Calculated properties

When Ca$_{4}$O$_{12}$Sn$_{3}$Ti (P$\bar{1}$, #2) is calculated with r2SCAN (on a learned potential's structures, which DFT didn't relax again where its forces were small, with any size correction from that potential's own relaxations), the lowest energy barrier for long-range migration of interstitial Cu is 0.84 eV.